Calculated properties

When valence-band holes in CuP4N7 (Pmn2_1) is calculated with r2SCAN+SOC, the Seebeck coefficient S at T = 300 K and doping concentration 1e+18 cm⁻³ is 743 μV K⁻¹, the Seebeck coefficient S at T = 300 K and doping concentration 1e+19 cm⁻³ is 544 μV K⁻¹, the Seebeck coefficient S at T = 300 K and doping concentration 1e+20 cm⁻³ is 346 μV K⁻¹ and the Seebeck coefficient S at T = 300 K and doping concentration 1e+21 cm⁻³ is 146 μV K⁻¹.